HSE06 run on RbCdInCl6 (P312) finished: unit cell volume = 290.1 Å³, number of formula units Z = 1, volume per atom = 32.23 Å³
r2SCAN run on cubic RhRu3 (Pm-3m, No. 221) finished: unit cell volume = 54.29 Å³, number of atoms in the cell = 4, volume per atom = 13.57 Å³
PBEsol run on trigonal CHf2N2V (P3m1, No. 156) finished: unit cell volume = 64.06 Å³, number of formula units Z = 1, volume per atom = 10.68 Å³
r2SCAN0 run on cubic perovskite Cl3RbSr finished: unit cell volume (Z = 1) = 179.3 Å³
HSE06 run on monoclinic Ag4AlIr3O32S8 (C2/m, No. 12) finished: unit cell volume = 1255 Å³, number of atoms in the cell = 96, volume per atom = 13.07 Å³
PBE run on monoclinic BaSb6Zr (C2/m, No. 12) finished: unit cell volume = 517.7 Å³, number of atoms in the cell = 16
r2SCAN run on orthorhombic BaTe3Zr (Pnma, No. 62) finished: unit cell volume (20 atoms) = 687.4 Å³, volume per atom = 34.37 Å³
r2SCAN run on Au2CdZn (P4/mmm) finished: unit cell volume (4 atoms) = 69.00 Å³